We ran r²SCAN on GaGe5 [P-3m1] and found that its calculated VBM–CBM gap is 0.00 eV.
We ran vdW-DF2 on AlWTi [Cmcm, orthorhombic] (in the VWAl lattice) and found that its calculated VBM–CBM gap is 0.00 eV.
When antifluorite lithium sulfide is calculated with HSE06@PBE, the calculated VBM–CBM gap is 4.31 eV.
When Ba2GaGeP [P21/m] is calculated with HSE06, the calculated VBM–CBM gap is 0.36 eV.
We ran r²SCAN on Zn2Ni3Sr [P6/mmm, hexagonal] and found that its calculated VBM–CBM gap is 0.00 eV.
When IrMg4Ca [Cmcm, orthorhombic] is calculated with r²SCAN, the calculated VBM–CBM gap is 0.00 eV.
We ran r²SCAN+SOC on Na5BrI4 [I4/mmm] and found that its calculated VBM–CBM gap is 4.05 eV.
We ran HSE06 on MnSn2Te2F2 [P-4m2, tetragonal] and found that its calculated VBM–CBM gap is 1.07 eV.
We ran r²SCAN+rVV10 on AgKTeCl6 [P312, trigonal] and found that its calculated VBM–CBM gap is 2.66 eV.
When Sb4S3 [R-3m] (-1.5% biaxial strain in the (0001) plane, other dimensions held) is calculated with r²SCAN+D3(BJ), the calculated VBM–CBM gap is 0.00 eV.
We ran HSE06+D3(BJ) on La2Na2SbCl5 [I4/mmm, tetragonal] and found that its calculated VBM–CBM gap is 0.47 eV.
When ordered Mg0.25Zn0.75Se0.5Te0.5 [Cmm2, orthorhombic] is calculated with r²SCAN, the calculated VBM–CBM gap is 1.62 eV.